First-principles data

We ran r2SCAN+U on Ba₂Ni₃F₁₀ in C2/m and found that its mean phonon frequency (Ba) is 99 cm-1, its mean phonon frequency (Ni) is 239 cm-1 and its mean phonon frequency (F) is 279 cm-1.

When KNaMnS3 in Cmcm is calculated with r2SCAN+rVV10, the magnetic moment is 0.50 μB/atom.

We ran r2SCAN meta-GGA on LaCuW₂O₈ in P1̄ and found that its mean Bader basin volume (La) is 19.1 Å³, its mean Bader basin volume (Cu) is 15.4 Å³, its mean Bader basin volume (W) is 9.2 Å³ and its mean Bader basin volume (O) is 14.3 Å³.

We ran HSEsol+SOC on SrPt₃Ga₂ in P6/mmm and found that its lowest optical phonon at the zone centre (negative if imaginary) is 52.51 cm⁻¹.

We ran r2SCAN meta-GGA on Mg2NbPd9 in P4/mmm and found that its electrons per atom (filled shells, Nb 4d) is 4.0, its band centre from the Fermi level (filled shells, Nb 4d) is -3.21 eV, its electrons per atom (filled shells, Pd 4d) is 9.4 and its band centre from the Fermi level (filled shells, Pd 4d) is -2.75 eV.

We ran r2SCAN meta-GGA on BaNpMoO₆ in P312 and found that its hole mass (in the ab plane) is 25 m_e.

We ran r2SCAN meta-GGA on Pr4Mg5Ge6 in Cmc21 and found that its states at the Fermi level is 0.088 per eV per atom.

When strontium-site lithium (Li_Sr) in Sr₃AlAs₃ in Cmce (8f site at (0, 0.17, 0.15), most favorable growth conditions for the defect) is calculated with r2SCAN+rVV10 with HSE06 band edges (remark: further charges may be stable), the formation energy with Fermi level in mid gap is 0.88 eV.

When VWGe4 in C2/m (-0.8% biaxial strain in the (100) plane) is calculated with r2SCAN meta-GGA, the longest distance from V to its first shell of neighbours is 2.783 Å and the strain normal to the (100) plane is 0.392 %.

When AcI3 in P63/m is calculated with HSE06 hybrid DFT, the calculated band gap is 3.73 eV.

When In2Ta3S6 in P-62m is calculated with r2SCAN, from the optical spectrum, the plasma energy of the free electrons is 2.32 eV.

We ran r2SCAN+rVV10 with HSE06 band edges on sulfur-site chlorine (Cl_S) in RhSF in P3m1 and found that its emission width at 300 K (hole capture at charge 0) is 0.41 eV.

When LiTaOsSi in F4̄3m is calculated with MS0, the formation energy is -0.40 eV/atom.

We ran r2SCAN meta-GGA on Pt_Al at the Al(001)/Si(001) interface (at a coverage of 0.42 × 10¹⁴ atoms cm⁻²) (remark: the contact is strongly strained; an idealized interface; this method failed its lab check) and found that its segregation energy (from the interior of Al) is -0.40 eV.

We ran r2SCAN meta-GGA on AgAl₅ in P1̄ and found that its elastic constant (C11) is 159 GPa, its elastic constant (C12) is 62.6 GPa, its elastic constant (C13) is 69.3 GPa, its elastic constant (C22) is 145 GPa, its elastic constant (C23) is 72.2 GPa and its elastic constant (C33) is 147 GPa.

When ScHfCoIr in F4̄3m is calculated with r2SCAN meta-GGA, the nearest neighbours (Hf–Co) is 2.78 Å, the nearest neighbours (Sc–Co) is 2.78 Å and the nearest neighbours (Sc–Ir) is 2.78 Å.

We ran r2SCAN meta-GGA on W4Mo5Cr in P4/mmm and found that its bulk modulus is 290 GPa.

When KAuTe in Pmma is calculated with r2SCAN+rVV10 shifted to the HSE06 gap, the calculated onset above band gap is 0.51 eV, the onset of direct absorption at 10 per μm is 1.90 eV and the efficiency of an ideal solar cell 0.5 μm thick by direct absorption is 18.1 %.

When a zinc-on-tin antisite (Zn_Sn) in ZnSnSb₂ in I4̄2d (at the chemical potential limit most favorable to the defect) is calculated with r2SCAN+rVV10 with HSE06 band edges (remark: further charges may be stable), the formation energy with Fermi level at valence band top (charge 0) is 0.67 eV, the formation energy with Fermi level at valence band top (charge -1) is 0.69 eV and the formation energy with Fermi level at valence band top (charge -2) is 0.76 eV.

We ran r2SCAN+rVV10 with HSE06 band edges on a selenium vacancy defect (Vac_Se) in Ge₂As₂Se₅ in P3̄m1 (2d position, fractional coordinates 1/3, 2/3, 0.41) (remark: further charges may be stable; By its imaginary polar vibration the perfect crystal would distort at 0 K, and these numbers are for the undistorted form) and found that its transition level above valence band (+2/0) is 0.21 eV and its transition level below conduction band (+2/0) is 0.53 eV.

We ran r2SCAN meta-GGA on ErCo₂Ge₂ in I4/mmm and found that its colour CIELAB (L*) is 71, its colour CIELAB (a*) is 3, its colour CIELAB (b*) is -1 and its colour CIELAB (C*) is 3.

We ran r2SCAN meta-GGA on ZrTiPdCu in P4mm and found that its permittivity at 633 nm (ε1) is 4.4 and its permittivity at 633 nm (ε2) is 25.

We ran r2SCAN meta-GGA on FrEuF₃ in Pm3̄m and found that its site moments (Eu) is 6.72 μB.

We ran r2SCAN+rVV10 shifted to the HSE06 gap on BiMo₂O₇(O₃) in P2₁/m and found that its onset of direct absorption at 1 per μm is 4.03 eV, its calculated onset above band gap is 0.82 eV, its onset of direct absorption at 10 per μm is 4.07 eV, its direct absorption at 589 nm is 0.00 per μm and its efficiency of an ideal solar cell 0.5 μm thick by direct absorption is 0.3 %.

We ran PET-OMAD-S (machine-learned potential) on Mg₂Y₃Sc in P4/mmm and found that its shear modulus (Hill average) is 16.54 GPa, its Young's modulus (Hill average) is 43.80 GPa, its elastic constant C11 is 58.42 GPa, its elastic constant C12 is 26.40 GPa, its elastic constant C13 is 39.86 GPa and its elastic constant C33 is 43.52 GPa.

When Ca4AsTe2Cl in P2/m is calculated with r2SCAN+rVV10, the mean Bader charge (Ca) is 1.47 e, the mean Bader charge (As) is -2.02 e, the mean Bader charge (Te) is -1.47 e and the mean Bader charge (Cl) is -0.92 e.

We ran r2SCAN meta-GGA on CsPu2O8 in P1 and found that its electron mass (at 3° from a) is 36 m_e.

When Sc₃Cu₂Ga₉ in Immm is calculated with r2SCAN meta-GGA, the states at the Fermi level is 0.38 per eV per atom.

We ran HSE06 + spin-orbit coupling on half-Heusler ScPtSb and found that its undoped conductivity over relaxation time (600 K) is 0.0055 ×10¹⁸ per Ω m s and its undoped conductivity over relaxation time (900 K) is 0.12 ×10¹⁸ per Ω m s.

When Cs2Zn3O4 in Ibam is calculated with r2SCAN meta-GGA, the energy above hull is 0.0 meV/atom, the cohesive energy is 3.43 eV/atom and the density is 5.67 g/cm³.

We ran r2SCAN meta-GGA on Ga₂AlCrS₆ in C2/c (600 K) and found that its lattice thermal conductivity (a) is 2.5 W/(m K), its lattice thermal conductivity (b) is 2.8 W/(m K) and its lattice thermal conductivity (c) is 3.8 W/(m K).

We ran r2SCAN meta-GGA on Hf₃Ni₂Au₃ in P6̄2m and found that its nearest neighbours (Hf–Ni) is 2.66 Å and its nearest neighbours (Ni–Au) is 2.67 Å.